{"compound": "tarbuttite (Zn₂(PO₄)(OH))", "method": "r²SCAN, harmonic", "ratio of the lowest phonon gap's upper edge to its lower (1 if there is no gap) by r2SCAN": 1.02, "top of the phonon spectrum by r2SCAN [cm⁻¹]": 3639, "lowest optical phonon at Γ (negative if imaginary) by r2SCAN [cm⁻¹]": 93}